1. B2 Co1 Mn1 (Pmc21, No. 26): DFT (PBEsol) total magnetic moment 1.92 μB per formula unit
2. CsBaBiF6 (P21/m): r2SCAN meta-GGA magnetic moment per formula unit 0.00 μB
3. Co1 O2 Zn1 (Cm, No. 8): DFT (PBEsol) (remark: another spin order may be lower) magnetic moment per formula unit 3.01 μB
4. Al1 B2 Co1 O6 (R-3, No. 148): r2SCAN meta-GGA magnetic moment 0.00 μB per formula unit
5. MgGeAs2 (I-42d): HSEsol magnetic moment per formula unit 0.00 μB
6. As1 Yb1 (Fm-3m, No. 225): optB88-vdW magnetic moment 0.00 μB/formula unit
7. Al1 Fe1 Ru1 Ti1 (I-4m2, No. 119): r2SCAN meta-GGA (remark: another spin order may be lower) net magnetic moment 0.93 μB/formula unit
8. Ni1 O6 Pb1 Sr3 (R-3c, No. 167): r2SCAN+U magnetic moment 0.00 μB/formula unit
9. Co3 Ge2 Pt1 (P4mm, No. 99): HSE06 hybrid DFT (remark: another spin order may be lower) total magnetic moment 5.09 μB per formula unit
10. LuTeBr (Pmmn): r2SCAN+D4 magnetic moment per formula unit 0.00 μB
11. Cs1 Fr1 S1 (P4/nmm, No. 129): rev-vdW-DF2 total magnetic moment 0.00 μB/formula unit
12. B2 Fe1 Mn1 (Pmc21, No. 26): DFT (PBEsol) magnetic moment 3.10 μB/formula unit
13. B1 Cl3 (P63/m, No. 176): HSE06+D3 magnetic moment 0.00 μB/formula unit
14. Fe2 Ga1 Ge2 Si1 Y2 (Amm2, No. 38): r2SCAN meta-GGA magnetic moment per formula unit 5.1 μB
15. Pd1 Sc1 Sn1 (P-62c, No. 190): r2SCAN meta-GGA magnetic moment per formula unit 0.00 μB
16. Ni6 O11 U2 (P4/mmm, No. 123): r2SCAN+U magnetic moment per formula unit 0.00 μB